tetragonal magnesium hafnium molybdenum oxide MgHfMoO6 (No. 102) | r2SCAN | distance to the convex hull 98 meV/atom | cohesive energy (E_coh) 6.25 eV/atom | density ρ 6.35 g/cm^3 | energy of formation including the spin-orbit interaction -2.829 eV/atom
tetragonal potassium gadolinium copper fluoride KGdCu2F8 (No. 97) | r2SCAN | distance to the convex hull 20 meV/atom | cohesive energy (E_coh) 4.55 eV/atom | density ρ 4.74 g/cm^3
tetragonal indium protactinium vanadium oxide InPaV2O8 (No. 82) | r2SCAN | distance to the convex hull 66 meV/atom | cohesive energy (E_coh) 6.17 eV/atom | density ρ 6.91 g/cm^3 | energy of formation including the spin-orbit interaction -2.771 eV/atom
CsRb3Hg2Sn2 (Pm) | r2SCAN | distance to the convex hull 2 meV/atom | cohesive energy (E_coh) 1.62 eV/atom | density ρ 4.95 g/cm^3 | energy of formation including the spin-orbit interaction -0.347 eV/atom
triclinic C14H17NO6S (No. 2) | r2SCAN+rVV10 | distance to the convex hull 190 meV/atom | cohesive energy (E_coh) 4.79 eV/atom | density ρ 1.49 g/cm^3
monoclinic rubidium potassium plutonium bromide RbK2PuBr6 (No. 14) | r2SCAN+U | distance to the convex hull 25 meV/atom | density ρ 3.82 g/cm^3
monoclinic cesium potassium vanadium chloride CsKVCl6 (No. 8) | r2SCAN+U+rVV10 | distance to the convex hull 28 meV/atom | density ρ 3.01 g/cm^3
Ba2MgAs2 (Ibam) | r2SCAN+rVV10 | distance to the convex hull 0.0 meV/atom | cohesive energy (E_coh) 3.75 eV/atom | density ρ 4.70 g/cm^3
orthorhombic rubidium perchlorate (No. 62) | r2SCAN | distance to the convex hull 19 meV/atom | cohesive energy (E_coh) 2.98 eV/atom | density ρ 3.07 g/cm^3 [experiment: density = 3.01 g/cm³]
Na2CaCuF6 (P21/c) | r2SCAN+U | distance to the convex hull 55 meV/atom | density ρ 3.40 g/cm^3
tetragonal barium copper scandium oxide Ba2CuScO4 (No. 123) | r2SCAN | distance to the convex hull 0.0 meV/atom | cohesive energy (E_coh) 5.72 eV/atom | density ρ 5.47 g/cm^3
monoclinic cesium calcium titanium fluoride CsCaTiF6 (No. 12) | r2SCAN+U | distance to the convex hull 43 meV/atom | density ρ 3.37 g/cm^3
monoclinic CsGeBr2F (No. 8) | r2SCAN+rVV10 | distance to the convex hull 63 meV/atom | cohesive energy (E_coh) 3.42 eV/atom | density ρ 4.08 g/cm^3
monoclinic sodium bismuth magnesium selenide NaBiMgSe3 (No. 11) | r2SCAN+rVV10 | distance to the convex hull 24 meV/atom | cohesive energy (E_coh) 3.31 eV/atom | density ρ 5.65 g/cm^3 | energy of formation including the spin-orbit interaction -0.989 eV/atom
C-type chromium metaphosphate (No. 9) | r2SCAN+U | distance to the convex hull 0.0 meV/atom | density ρ 3.09 g/cm^3
orthorhombic calcium copper oxide CaCu3O4 (No. 65) | r2SCAN | distance to the convex hull 67 meV/atom | cohesive energy (E_coh) 4.48 eV/atom | density ρ 5.10 g/cm^3